Computed values

With CHGNet 0.3.0 (machine-learned potential), we obtain for rhombohedral ZnNiLa2O6 [R-3, #148] a volume of the unit cell (hexagonal axes) of 356.4 Å³ and a number of atoms in the cell of 30.

Calculations on 1T-SnSe2 with DFT (LDA) yield a unit cell volume of 73.61 Å³, a number of formula units Z of 1 and a volume per atom of 24.54 Å³.

With revTPSS, we obtain for spinel Cr2CdS4 [Fd-3m, #227] a volume of the unit cell of 1083 Å³ and a number of atoms in the cell of 56.

Calculations on rhombohedral GaIr3Y2 [R-3m, #166] with DFT (r2SCAN) yield a conventional cell volume (hexagonal axes) of 321.2 Å³ and a number of formula units Z of 3.